Calculated properties

* LiTl₂IrO₆ (C2/m, monoclinic): r2SCAN meta-GGA magnetization M 0.19 μB/atom